First-principles data

* Al3BN2As2 [Cm]: DFT-r2SCAN volume of the conventional unit cell (16 atoms) 223.4 Å³
* Mn2O6Sr [P-31m, No. 162]: r2SCAN+U volume of the conventional unit cell 113.0 Å³, number of formula units Z 1
* chrysoberyl (Al2BeO4): DFT-PBEsol volume of the conventional unit cell (28 atoms) 229.0 Å³
* MoO9Te2 [P4/mmm, No. 123]: PET-OMat-S (machine-learned potential) volume of the conventional unit cell 167.4 Å³, number of formula units Z 1
* As2Ni2Ti [P-3m1, No. 164]: DFT-PBEsol volume of the conventional unit cell 73.18 Å³, number of atoms in the cell 5, volume per atom 14.64 Å³
* GeMgP2 [Cm, No. 8]: DFT-r2SCAN volume of the conventional unit cell 179.7 Å³, number of formula units Z 2, volume per atom 22.46 Å³
* Pt5ScZn4 [P4/mmm, No. 123]: DFT-PBEsol volume of the conventional unit cell 144.9 Å³, number of formula units Z 1
* α-Li3N: SevenNet-l3i5+D3(BJ) (machine-learned potential) volume of the conventional unit cell (Z = 1) 42.42 Å³
* InN2Ti3 [P63/mmc, No. 194]: DFT-r2SCAN volume of the conventional unit cell (12 atoms) 152.0 Å³
* K2PdBr4 [P4/mmm]: DFT-PBEsol volume of the conventional unit cell 231.9 Å³, number of formula units Z 1
* Cu2GeSe4Sr [Ama2, No. 40]: DFT-r2SCAN volume of the conventional unit cell 764.8 Å³, number of formula units Z 4, volume per atom 23.90 Å³
* Be3CoMn2 [P63/mmc, No. 194]: DFT-r2SCAN volume of the conventional unit cell (12 atoms) 118.3 Å³, volume per atom 9.860 Å³